SrCaSn (Pnma) / r2SCAN / mean Bader charge (Sr): 1.32 e / mean Bader charge (Ca): 1.30 e / mean Bader charge (Sn): -2.62 e
Zr5Co2In4 (Pbam) / r2SCAN / largest spin moment within a sphere: 1.17 μB / mean spin splitting in the top 1 eV of filled states: 0.021 eV / mean spin splitting in the bottom 1 eV of empty states: 0.021 eV / best other order less best altermagnet: -0.5 meV per magnetic atom
Cs2FeVS4 (Fddd) / r2SCAN+rVV10 / field gradient Vzz (V): -5.01 ×10²¹ V/m² / field gradient's asymmetry (V): 0.20 / quadrupole coupling size (V): 6.30 MHz / highest NQR line (V): 1.34 MHz / field gradient Vzz (S): 1.33 ×10²¹ V/m² / field gradient's asymmetry (S): 0.38
RuPt5 (P4/mmm) / r2SCAN / plasma frequency: 6.59 eV / rms Fermi velocity: 4.33 ×10⁵ m/s / resistivity times mean free path: 5.59 ×10⁻¹⁶ Ω m² / lowest plasma frequency: 5.50 eV / highest plasma frequency: 7.07 eV / resistivity times mean free path along best axis: 4.81 ×10⁻¹⁶ Ω m²
MgCd2SeTe2 (P3m1) / HSE06 / highest zone-centre vibration of the computed cell: 253.3 cm⁻¹
Ba2GeAsP (P21/m) / r2SCAN+rVV10 / wavelength (dip in reflectance): 600 nm / reflectance (dip in reflectance): 29 %
TaSiC2 (P63mc) / PET-OMAD-S (machine-learned potential) / elastic constant C44: 59.87 GPa / Poisson's ratio (Hill average): 0.299 / longitudinal speed of sound in a polycrystal: 6.391 km/s / transverse speed of sound in a polycrystal: 3.420 km/s / elastic Debye temperature: 493.7 K
KNaNdNbO5 (P4/nmm) / r2SCAN / shear modulus: 40.3 GPa / Young's modulus: 104 GPa / Poisson ratio: 0.29 / density: 4.64 g/cm³ / hydrostatic bulk modulus: 81.3 GPa / universal anisotropy index: 0.71
Tl2WO4 (P-1) / HSE06 / computed least direct gap: 4.09 eV
Ba3TiS5 (I4/mcm), point defect N_S, site 16l at 0.15 0.65 0.35, in the growth that favours it most / r2SCAN+rVV10 with HSE06 band edges / formation energy with Fermi level at valence band top (charge +1): 2.55 eV / formation energy with Fermi level at valence band top (charge -1): 3.30 eV
ordered GeSe0.25Te0.75 (Cm), neutral point defect V_Te (site 2 of 2), 24-atom cell, from the pure elements / AM05 (remark: doubtful: it includes the strain energy of another functional's geometry) / formation energy: 2.06 eV
ZrMnAs (P-62m) / r2SCAN / plasma frequency: 2.18 eV / rms Fermi velocity: 2.49 ×10⁵ m/s / resistivity times mean free path: 28.0 ×10⁻¹⁶ Ω m² / lowest plasma frequency: 2.10 eV / highest plasma frequency: 2.22 eV / resistivity times mean free path along best axis: 27.5 ×10⁻¹⁶ Ω m²
NbOBr3 (P-421m) / r2SCAN+rVV10 / bulk modulus: 18 GPa
ordered Ta0.2Nb0.8Mo (P4/mmm), neutral point defect Nb_Ta, 40-atom cell, from the pure elements / PET-OMAD-S (machine-learned potential) / formation energy: 0.14 eV
CsKNa2Mg4As4 (I4mm) / HSE06 / volume: 27.5 Å³/atom
C6H5Cl3Se (P-1) / r2SCAN+rVV10 / electron density of states mass: 2.5 m_e / effective density of conduction states at 300 K: 1e+20 per cm³ / distance to the next conduction band: 0.03 eV / hole mass: 3.7 m_e / hole density of states mass: 5.9 m_e / effective density of valence states at 300 K: 3.6e+20 per cm³